Simulation summary

Cu2SnTe3 [Imm2], (100) surface by r2SCAN+rVV10 → surface energy 0.49 J/m2
(011) orthorhombic Sn2Zr surface [Fddd, No. 70] by r²SCAN → surface energy 1.16 J/m2
(001) tetragonal Ru2ThSi2 surface [I4/mmm, No. 139] by r2SCAN+rVV10 → surface energy 1.92 J/m2
(102) tetragonal Bi2TbO4Br surface [P4/mmm, No. 123], O-terminated, with O and Bi beneath by r²SCAN → surface energy 0.59 J/m2
(010) orthorhombic MgBaSi surface [Pnma, No. 62], thickness t = 9.5 Å by LDA (remark: doubtful: it includes the strain energy of another functional's geometry) → surface energy 0.87 J/m2
hexagonal Mn3Ge [P63/mmc], (10-10) surface, ending in MnGe over 2 Mn by r²SCAN → surface energy 1.14 J/m2
(010) orthorhombic Ca2SiS4 surface [Fddd, No. 70], thickness t = 11.9 Å by N12 (remark: doubtful: it includes the strain energy of another functional's geometry) → surface energy 0.57 J/m2
alumotantite (TaAlO4), (001) surface by r²SCAN → surface energy 1.36 J/m2